TaAuZn2 (P4mm); r²SCAN; plasma frequency 5.62 eV; rms Fermi velocity 8.30 ×10⁵ m/s; resistivity times mean free path 13.2 ×10⁻¹⁶ Ω m²; lowest plasma frequency 4.60 eV; highest plasma frequency 6.07 eV; resistivity times mean free path along best axis 11.1 ×10⁻¹⁶ Ω m²
Al₂InY₅ (I4/mcm); r²SCAN; plasma frequency 1.90 eV; rms Fermi velocity 2.67 ×10⁵ m/s; resistivity times mean free path 38.8 ×10⁻¹⁶ Ω m²; lowest plasma frequency 1.35 eV; highest plasma frequency 2.12 eV; resistivity times mean free path along best axis 31.3 ×10⁻¹⁶ Ω m²
Ga₃NbRh₄ (Pmma); r²SCAN; plasma frequency 3.05 eV; rms Fermi velocity 3.01 ×10⁵ m/s; resistivity times mean free path 18.2 ×10⁻¹⁶ Ω m²; lowest plasma frequency 1.78 eV; highest plasma frequency 3.76 eV; resistivity times mean free path along best axis 12.5 ×10⁻¹⁶ Ω m²
AsNiTa₄ (I422); r²SCAN; plasma frequency 3.27 eV; rms Fermi velocity 3.61 ×10⁵ m/s; resistivity times mean free path 17.2 ×10⁻¹⁶ Ω m²; lowest plasma frequency 2.58 eV; highest plasma frequency 4.33 eV; resistivity times mean free path along best axis 9.90 ×10⁻¹⁶ Ω m²
Ni₂P₂Sr (I4/mmm); r²SCAN; plasma frequency 4.89 eV; rms Fermi velocity 5.11 ×10⁵ m/s; resistivity times mean free path 10.8 ×10⁻¹⁶ Ω m²; lowest plasma frequency 3.05 eV; highest plasma frequency 5.58 eV; resistivity times mean free path along best axis 8.33 ×10⁻¹⁶ Ω m²
Pd₂Rh₃V₃ (Immm); r²SCAN; plasma frequency 3.51 eV; rms Fermi velocity 2.87 ×10⁵ m/s; resistivity times mean free path 12.7 ×10⁻¹⁶ Ω m²; lowest plasma frequency 2.58 eV; highest plasma frequency 4.09 eV; resistivity times mean free path along best axis 9.37 ×10⁻¹⁶ Ω m²
Se₄TiZr₂ (C2/m); r²SCAN; plasma frequency 2.46 eV; rms Fermi velocity 3.74 ×10⁵ m/s; resistivity times mean free path 31.5 ×10⁻¹⁶ Ω m²; lowest plasma frequency 1.78 eV; highest plasma frequency 2.76 eV; resistivity times mean free path along best axis 24.9 ×10⁻¹⁶ Ω m²
CdErNi₄ (F-43m); r²SCAN; plasma frequency 3.74 eV; rms Fermi velocity 3.43 ×10⁵ m/s; resistivity times mean free path 12.5 ×10⁻¹⁶ Ω m²
Ni₈Si (I4/mmm); r²SCAN; plasma frequency 5.37 eV; rms Fermi velocity 3.83 ×10⁵ m/s; resistivity times mean free path 7.54 ×10⁻¹⁶ Ω m²; lowest plasma frequency 5.35 eV; highest plasma frequency 5.43 eV; resistivity times mean free path along best axis 6.98 ×10⁻¹⁶ Ω m²
AuCuLa₂ (P2₁/m); r²SCAN; plasma frequency 3.45 eV; rms Fermi velocity 4.43 ×10⁵ m/s; resistivity times mean free path 19.5 ×10⁻¹⁶ Ω m²; lowest plasma frequency 3.32 eV; highest plasma frequency 3.59 eV; resistivity times mean free path along best axis 17.9 ×10⁻¹⁶ Ω m²
TiW (Pmmn); r²SCAN; plasma frequency 4.00 eV; rms Fermi velocity 3.13 ×10⁵ m/s; resistivity times mean free path 10.7 ×10⁻¹⁶ Ω m²; lowest plasma frequency 3.04 eV; highest plasma frequency 5.30 eV; resistivity times mean free path along best axis 6.23 ×10⁻¹⁶ Ω m²
Mg₅Pt₄Zn₄ (I4/m); r²SCAN; plasma frequency 5.14 eV; rms Fermi velocity 8.13 ×10⁵ m/s; resistivity times mean free path 16.4 ×10⁻¹⁶ Ω m²; lowest plasma frequency 4.66 eV; highest plasma frequency 5.98 eV; resistivity times mean free path along best axis 12.3 ×10⁻¹⁶ Ω m²
Hf₂KTe₄ (C2/m); r2SCAN+rVV10; plasma frequency 2.76 eV; rms Fermi velocity 5.27 ×10⁵ m/s; resistivity times mean free path 34.6 ×10⁻¹⁶ Ω m²; lowest plasma frequency 0.28 eV; highest plasma frequency 3.46 eV; resistivity times mean free path along best axis 21.9 ×10⁻¹⁶ Ω m²
USnN (P4/nmm); r²SCAN; plasma frequency 3.87 eV; rms Fermi velocity 4.99 ×10⁵ m/s; resistivity times mean free path 20.4 ×10⁻¹⁶ Ω m²; lowest plasma frequency 1.38 eV; highest plasma frequency 4.63 eV; resistivity times mean free path along best axis 14.9 ×10⁻¹⁶ Ω m²
Al₆Cu₃Ni (P3m1); r²SCAN; plasma frequency 5.49 eV; rms Fermi velocity 7.67 ×10⁵ m/s; resistivity times mean free path 14.3 ×10⁻¹⁶ Ω m²; lowest plasma frequency 4.49 eV; highest plasma frequency 5.92 eV; resistivity times mean free path along best axis 12.9 ×10⁻¹⁶ Ω m²
As₄HfNi₂Pd₂Ti₂ (Pm); r²SCAN; plasma frequency 0.90 eV; rms Fermi velocity 1.98 ×10⁵ m/s; resistivity times mean free path 132 ×10⁻¹⁶ Ω m²; lowest plasma frequency 0.59 eV; highest plasma frequency 1.13 eV; resistivity times mean free path along best axis 87.5 ×10⁻¹⁶ Ω m²